Calculations on VNi5 (C2/m) with DFT (r2SCAN) yield a V local moment of -0.11 μB.
With r²SCAN with HSE06 band edges, we obtain for Mg on Ga's site in GaAlF6 (R-3) (remark: further charges may be stable) a (-/0) defect level above the top of the valence band of 3.21 eV and a (-/0) defect level below the bottom of the conduction band of 5.71 eV.
Calculations on ordered Zr1.5Ti0.5Cu (P4/mmm) with DFT (r2SCAN) yield a V/N of 18.3 Å³/atom.
Calculations on V5Ga (Cmmm) with PET-MAD-S 1.6 (machine-learned potential) yield a formation energy from the elements of -0.15 eV per atom.